Calculated properties

Task: estimate the r²SCAN+rVV10 result for ordered SrTe₀.₈Se₀.₂ (space group I4/mmm).
Answer: energy above hull 19 meV/atom, cohesive energy 4.33 eV/atom, density 4.77 g/cm³ and formation energy with spin-orbit coupling -2.084 eV/atom

Q: What does r2SCAN meta-GGA give for Sm₉Sb₅O₅ (space group P4/n)?
A: The states at the Fermi level is 0.24 per eV per atom.